Q: What does r2SCAN give for Ba2LaBiO6 (P21/c)?
A: The mean Bader charge (Ba) is 1.59 e, the mean Bader charge (La) is 2.11 e, the mean Bader charge (Bi) is 2.57 e and the mean Bader charge (O) is -1.31 e.

Q: What does r2SCAN give for Sr2YMnS5 (Cmc21) (at 600 K)?
A: The lattice thermal conductivity is 0.80 W/(m K), the isotopically pure lattice thermal conductivity is 0.80 W/(m K), the lattice thermal conductivity in 100 nm grains is 0.74 W/(m K), the lattice thermal diffusivity is 0.47 mm²/s, the isochoric heat capacity is 1.70 MJ/(m³ K) and the heat capacity weighted anharmonic linewidth percent of frequency is 7.1.

Task: estimate the AM05 result for Na6OS8Si3 (P21/c, No. 14).
Answer: calculated least direct gap 3.53 eV

Q: What does r2SCAN give for BaCu5Ga7 (Imm2, No. 44)?
A: The electrons per atom (filled shells, Ga 4p) is 2.3 and the band centre from the Fermi level (filled shells, Ga 4p) is -3.92 eV.

Q: What does HSE06 give for Na3PaSc3Se8 (R-3m, No. 166)?
A: The calculated band gap is 1.61 eV.

Task: estimate the r²SCAN+rVV10 result for BaIn2Sb4Sr2 (C2/m, No. 12).
Answer: bulk modulus 36 GPa

Q: What does r²SCAN+rVV10 give for Sn2SbTe4 (Cmmm)?
A: The colour CIELAB (L*) is 82, the colour CIELAB (a*) is 1, the colour CIELAB (b*) is -4 and the colour CIELAB (C*) is 4.

Q: What does r²SCAN + SOC give for HfMn2Se6 (C2/m, No. 12)?
A: The orbital moments (spins along c, Mn) is 0.027 μB.

Task: estimate the HISS result for AlNi2 (I4/mmm, No. 139).
Answer: lowest optical phonon at the zone centre (negative if imaginary) 202.8 cm⁻¹

Q: What does PBEsol give for HgSe2TeZn2 (Cm, No. 8) (under +2.25% shear between [100] and [010])?
A: The lowest optical phonon at the zone centre (negative if imaginary) is 21.16 cm⁻¹.

Task: estimate the PBEsol result for AgIn4Pt2 (R-3m, No. 166).
Answer: density of states within about 0.2 eV of the Fermi level 0.422 states/eV per atom, shear modulus (Hill average) 22.39 GPa, Young's modulus (Hill average) 62.08 GPa, elastic constant C11 106.4 GPa, elastic constant C12 80.61 GPa and elastic constant C13 74.68 GPa

Q: What does r2SCAN give for NNiPdSr2 (P4/mmm, No. 123)?
A: The quadrupole coupling size (Ni) is 9.84 MHz, the highest NQR line (Ni) is 4.92 MHz, the field gradient Vzz (N) is -2.20 ×10²¹ V/m², the field gradient's asymmetry (N) is 0.00, the quadrupole coupling size (N) is 1.09 MHz and the highest NQR line (N) is 0.816 MHz.

Q: What does r²SCAN+rVV10 give for HfZr2Se6 (P-3m1) (at 600 K)?
A: The lattice thermal conductivity is 3.4 W/(m K), the isotopically pure lattice thermal conductivity is 3.4 W/(m K), the lattice thermal conductivity in 100 nm grains is 2.5 W/(m K), the lattice thermal diffusivity is 2.1 mm²/s, the isochoric heat capacity is 1.61 MJ/(m³ K) and the heat capacity weighted anharmonic linewidth percent of frequency is 5.0.

Q: What does r2SCAN give for the (001) surface of Ta4CN3 (C2)?
A: The surface energy is 3.02 J/m².

Q: What does r2SCAN give for Al2Ge2Yb (P-3m1, No. 164)?
A: The electrons per atom (filled shells, Ge 4s) is 1.2, the band centre from the Fermi level (filled shells, Ge 4s) is -9.20 eV, the electrons per atom (filled shells, Ge 4p) is 3.2 and the band centre from the Fermi level (filled shells, Ge 4p) is -3.24 eV.

Q: What does r²SCAN+rVV10 give for Pd2RhTe6 (C2/m, No. 12)?
A: The nearest neighbours (Rh–Te) is 2.64 Å and the nearest neighbours (Pd–Te) is 2.67 Å.

Q: What does rVV10 give for N2SeS2O2 (C2/c) (at 1.5 GPa)?
A: The lowest optical phonon at the zone centre (negative if imaginary) is 47.12 cm⁻¹.

Task: estimate the r2SCAN result for AgPd5Pt4 (P4/mmm, No. 123).
Answer: plasma frequency 5.80 eV, rms Fermi velocity 3.85 ×10⁵ m/s, resistivity times mean free path 7.23 ×10⁻¹⁶ Ω m², lowest plasma frequency 4.56 eV, highest plasma frequency 6.32 eV and resistivity times mean free path along best axis 5.81 ×10⁻¹⁶ Ω m²

Task: estimate the r²SCAN+rVV10 result for Mo2MnB2 (P4/mbm).
Answer: density 8.41 g/cm³, energy above competing phases -62 meV/atom, cohesive energy 6.13 eV/atom and states at Fermi level 0.33 per eV per atom

Task: estimate the r2SCAN result for a disordered solid solution of Nb1.5Zr1.5Zn3N (Fd-3m, No. 227).
Answer: mean nearest neighbour distances (Zr–N) 2.23 Å and mean nearest neighbour distances (Nb–N) 2.18 Å

Task: estimate the r2SCAN result for Ba4O3 (R-3m, No. 166).
Answer: least plasma energy over polarisations 1.70 eV, ratio of the second-greatest to the greatest of the three principal plasma energies 1, share of sunlight that a flat surface absorbs 64 %, plasmonic quality −ε1/ε2 at 1550 nm 1.05, reflectance at 1550 nm 72 % and contrast of the reflectance between polarisations at 1550 nm 5 points

Task: estimate the r2SCAN result for K2MgO4Si (Pca21, No. 29).
Answer: mean Bader basin volume (K) 18.7 Å³, mean Bader basin volume (Mg) 5.0 Å³, mean Bader basin volume (Si) 2.8 Å³ and mean Bader basin volume (O) 17.8 Å³

Q: What does r²SCAN+rVV10 give for trigonal SrZn2As2(10-11) covered by orthorhombic WP2(010) (remark: this method failed a lab check: work of separation)?
A: The work of separation is 0.70 J/m².

Q: What does PBEsol give for Y3Mg4Al2 (C2/m)?
A: The formation energy is -0.21 eV per atom.

Q: What does HSE06 give for C on O's site next to La on Hf's site in monoclinic HfO2 (P21/c)?
A: The net spin moment (charge +3) is 0 μB, the net spin moment (charge +2) is 1 μB, the net spin moment (charge 0) is 1 μB, the net spin moment (charge -1) is 0 μB, the net spin moment (charge -2) is 1 μB and the net spin moment (charge -3) is 0 μB.

Task: estimate the r2SCAN result for ordered HfGa0.5Al0.5 (Amm2, No. 38).
Answer: states at Fermi level with spin-orbit coupling 0.52 per eV per atom

Q: What does r²SCAN + SOC give for CaSiSr (Pnma, No. 62)?
A: The valence spin splitting is 0.00 meV, the valence spin splitting coefficient α is 0.00 eV Å, the conduction spin splitting is 0.00 meV and the conduction spin splitting coefficient α is 0.00 eV Å.

Task: estimate the r²SCAN+rVV10 result for AsCdPSn (Cc, No. 9).
Answer: energy above hull 2 meV/atom, cohesive energy 3.02 eV/atom, density 5.27 g/cm³ and formation energy with spin-orbit coupling -0.169 eV/atom

Q: What does r2SCAN give for Hf2N2Sc (Immm, No. 71)?
A: The volume is 14.0 Å³ per atom.

Task: estimate the r2SCAN result for Ba6NiSr2 (Fm-3m, No. 225).
Answer: volume 57.4 Å³ per atom

Q: What does r2SCAN give for BeP2 (P41212)?
A: The rms displacement along one axis at 0 K (Be) is 0.064 Å and the rms displacement along one axis at 0 K (P) is 0.046 Å.

Task: estimate the HSE06 result for the zinc 2p3/2 core state in ordered Mg0.125Zn0.875Se (F-43m, No. 216).
Answer: binding energy from the valence band top 1018.12 eV